Task: estimate the HSE06+D3 result for a two-dimensional crystal of rhombohedral magnesium bismuth telluride (MgBi2Te4) (R-3m, no. 166) (2 layers).
Answer: conduction-band effective mass 0.11 m₀

Task: estimate the DFT-r2SCAN result for monoclinic V2O11S2 (P21/c, no. 14).
Answer: conduction-band effective mass 20.00 m₀